| Formula | Symmetry | Functional | Magnetic moment [μB per formula unit] |
|---|---|---|---|
| Fe2CoNi | P4/mmm | DFT-PBEsol | 7.71 |